Computed values

CsBaTeF [P4/nmm] | PBEsol | cell volume V: 261.6 Å³ | number of formula units Z: 2
cubic BaSrZnSeO6 [F-43m] | HSE06 | cell volume (Z = 4): 483.7 Å³
hexagonal scandium zinc carbide ScZn3C2 [P6/mmm] | PET-OMat-S (machine-learned potential) | cell volume V: 75.01 Å³ | number of atoms in the cell: 6
orthorhombic SrZnGeSe4 [Ama2] | PET-OMat-S (machine-learned potential) | conventional cell volume (Z = 4): 783.3 Å³
rhombohedral lead tin selenide Pb4SnSe5 [R-3m] | GFN1-xTB (tight binding) | volume of the unit cell (hexagonal axes): 755.9 Å³ | number of formula units Z: 3 | volume per atom: 25.20 Å³
trigonal Mo2S3Se [P3m1] | LDA | cell volume: 105.6 Å³ | number of formula units Z: 1
Ba2CaB2SeS5 [Cm] | r2SCAN | volume of the unit cell: 543.4 Å³ | number of atoms in the cell: 22
rhombohedral ordered CdS0.2Se0.8 [R3m] | LDA | unit cell volume (hexagonal axes): 806.6 Å³ | number of atoms in the cell: 30 | volume per atom: 26.89 Å³
tetragonal Ta4Mo3 intermetallic [I4/mmm] | PET-OMat-S (machine-learned potential) | volume of the conventional unit cell: 238.4 Å³ | number of formula units Z: 2
orthorhombic cesium rubidium lithium fluoride CsRb2LiF4 [Imm2] | r2SCAN | cell volume (16 atoms): 323.5 Å³
NaAg3O2 [Ibam] | r2SCAN | unit cell volume: 380.4 Å³ | number of formula units Z: 4
Pb2ThF8 [C2/m] | r2SCAN+rVV10 | cell volume: 320.5 Å³ | number of formula units Z: 2